Calculated properties

When Ti3NbSi2Ge2 (Pmmm) is calculated with DFT-PBEsol, the cell volume is 121.5 Å³, the number of formula units Z is 1 and the volume per atom is 15.19 Å³.